First-principles data

GdGaO3 (space group Pnma, no. 62)
functional: DFT (r2SCAN)
vibrational free energy (50 K): 61 meV/atom
vibrational free energy (100 K): 60 meV/atom
vibrational free energy (200 K): 50 meV/atom
vibrational free energy (298 K): 33 meV/atom
vibrational free energy (600 K): -57 meV/atom
vibrational free energy (1000 K): -233 meV/atom

CdGaAsS (space group R3m, no. 160)
functional: DFT (r2SCAN)
vibrational free energy (50 K): 32 meV/atom
vibrational free energy (100 K): 28 meV/atom
vibrational free energy (200 K): 8 meV/atom
vibrational free energy (298 K): -23 meV/atom
vibrational free energy (600 K): -159 meV/atom
vibrational free energy (1000 K): -398 meV/atom

MAX-phase Ti2GaN
functional: DFT (r2SCAN)
vibrational free energy (50 K): 59 meV/atom
vibrational free energy (100 K): 57 meV/atom
vibrational free energy (200 K): 47 meV/atom
vibrational free energy (298 K): 30 meV/atom
vibrational free energy (600 K): -63 meV/atom
vibrational free energy (1000 K): -241 meV/atom